Ce2 Rb2 Se6 V1 in C2/m, monoclinic; HSE06; theoretical band gap 0.14 eV